- LiTl3Te2Se6 (#12): r²SCAN+rVV10 cohesive energy 2.87 eV/atom, volumetric mass density 6.97 g cm⁻³, DFT+SOC formation energy -0.348 eV/atom
- KC2N2Br (#12): AFQMC cohesive energy 4.433 eV/atom